## Y2O (P-3m1)
SevenNet-l3i5 (machine-learned potential) results
polycrystalline shear modulus in the Voigt-Reuss-Hill approximation: 45.47 GPa
Young's modulus E in the Hill approximation: 115.3 GPa
C11: 122.8 GPa
C12: 39.22 GPa
C13: 55.50 GPa
C33: 241.4 GPa

## RhNb$_3$C (Cmcm, No. 63)
DFT-r2SCAN results
first-neighbor distance r(Nb–C): 2.16 Å
first-neighbor distance r(Nb–Rh): 2.69 Å

## V$_3$Pd in contact with BP(110)
DFT-r2SCAN results
specific interfacial energy: 0.92 J m-2

## AlBiTeO$_6$ (P312, No. 149), T = 600 K
DFT-r2SCAN results
lattice thermal conductivity κ$_L$: 3.4 W/m-K
k$_L$ (no isotope scattering): 3.4 W/m-K
phonon thermal conductivity for a grain size of 100 nm: 2.8 W/m-K
phonon thermal diffusivity D$_{ph}$: 1.1 mm²/s
volumetric heat capacity at constant volume: 3.04 MJ/(m³ K)
heat-capacity-weighted anharmonic linewidth (% of frequency): 2.7

## Mn$_3$Ti$_2$Si (P6$_3$/mmc, No. 194), (10$\bar{1}$3) surface plane
DFT-r2SCAN results
γ$_{surf}$: 2.3 J m-2

## Ga$_4$Se$_3$STe$_2$ (Cm, No. 8)
DFT-PBEsol results
calculated band gap: 1.5 eV

## CuTl$_2$NaTe$_2$ (Ibam, No. 72)
r²SCAN+rVV10 results
first-neighbor distance r(Cu–Te): 2.70 Å
first-neighbor distance r(Na–Te): 3.06 Å
first-neighbor distance r(Tl–Te): 3.29 Å

## BeNiFe$_2$Sc$_4$ (R$\bar{3}$m, No. 166), double counting: fixed, bands: pbesol, kelvin: 600
PBEsol+DMFT at 600 K with a fixed double counting, paramagnetic results
DMFT gap in the paramagnetic phase: 0.0 eV
m*/m$_{band}$ (DMFT): 1.42
electronic specific heat coefficient γ per formula unit from dynamical mean-field theory: 27.8 mJ/(mol K²)
largest screened local moment along one axis from paramagnetic DMFT: 0.55 Bohr magnetons
largest equal-time local moment ⟨m_z²⟩^(1/2) from dynamical mean-field theory (DMFT): 1.85 Bohr magnetons

## CoBaSi (P4/nmm, No. 129)
r²SCAN+rVV10 results
remark: metallic, and in good metals electrons carry most of the heat
Pugh's ratio B/G: 1.88
v$_l$: 3.41 km/s
transverse speed of sound: 1.90 km/s
average speed of sound: 2.12 km/s
Debye temperature θ$_D$: 215 K
minimum lattice thermal conductivity κ$_{min}$: 0.47 W/m-K

## Ag$_2$Pt$_2$B (P4/mbm, No. 127)
DFT-r2SCAN results
interband ε$_2$ at 0.5 eV: 13
interband ε$_2$ at 0.75 eV: 7.3
interband ε$_2$ at 1 eV: 4.1
interband ε$_2$ at 1.25 eV: 7.5
interband ε$_2$ at 1.5 eV: 10
interband ε$_2$ at 2 eV: 12

## Ga$_4$Sr$_2$Ba (Immm, No. 71), (013) surface plane, outermost layer half a layer of Ba, subsurface Ga
DFT-r2SCAN results
work function Φ: 3.0 eV

## HgBeSi$_2$N$_4$ (C222, No. 21)
DFT-HSE06 results
calculated band gap: 0.0 eV

## Al$_3$Ga$_4$N$_3$As$_4$ (Imm2, No. 44), +3% isotropic strain within the (010) plane
DFT-r2SCAN results
E$_{strained}$ − E$_{unstrained}$: 19.55 meV atom⁻¹
mean in-plane normal stress in the tension-positive convention: 5.928 GPa

## WBa$_2$O$_5$ (Cmc2$_1$, No. 36)
DFT-r2SCAN results
maximum thickness-extensional electromechanical coupling k_t²: 29.2 %
maximum longitudinal piezoelectric coefficient d$_{33}$: 28.7 pC/N
largest e$_{33}$ over all crystal orientations: 3.86 C m⁻²
maximum e$_{31}$,f: 0.62 C m⁻²
maximum longitudinal piezoelectric voltage coefficient: 83.2 mV m/N
largest ratio of the squared effective piezoelectric coefficient e$_{31}$,f to the absolute permittivity: 1.4 GPa

## PtCo$_2$ (P$\bar{3}$m1, No. 164), +2% isotropic strain within the (0001) plane
WC results
mean atomic volume: 13 Å³ per atom

## B in place of Si at the interface of PtSi(001) on Si(001), 0.84×10¹⁴ per cm²
DFT-r2SCAN results
remark: another sort of site lies lower; an idealized interface; this method failed its lab check
segregation energy relative to bulk silicon: -0.65 eV
interface segregation energy with respect to a bulk-like site in PtSi: -1.01 eV
impurity energy in bulk PtSi relative to bulk silicon: 0.36 eV